Rh1 Se2 Zr6 [P6̄2m, No. 189] | r2SCAN | energy above hull (E_hull): 43 meV/atom | cohesive energy of the solid: 5.83 eV/atom | DOS at the Fermi level: 0.55 per eV per atom | band value of the electronic specific heat coefficient: 11.61 mJ/(mol K²) | density: 7.47 g/cm³
Mn1 S5 Sr2 Zr1 [Cmc2₁, No. 36] | r2SCAN | vib. entropy (50 K): 32.4 J/(mol K) | vib. entropy (100 K): 98.1 J/(mol K) | vib. entropy (200 K): 211.5 J/(mol K) | vib. entropy (298 K): 291.6 J/(mol K) | vib. entropy (600 K): 441.9 J/(mol K) | vib. entropy (1000 K): 555.3 J/(mol K)
Np2 Pa1 S3 [C2/m, No. 12] | r2SCAN | energy above hull (E_hull): 3 meV/atom | cohesive energy of the solid: 5.96 eV/atom | DOS at the Fermi level: 0.74 per eV per atom | band value of the electronic specific heat coefficient: 10.50 mJ/(mol K²) | density: 10.19 g/cm³ | SOC-corrected formation energy: -1.910 eV/atom
Al1 Hf5 Ru6 [Immm, No. 71] | r2SCAN | energy above hull (E_hull): 0.0 meV/atom | cohesive energy of the solid: 6.96 eV/atom | DOS at the Fermi level: 0.19 per eV per atom | band value of the electronic specific heat coefficient: 5.3 mJ/(mol K²) | density: 12.96 g/cm³ | SOC-corrected formation energy: -0.868 eV/atom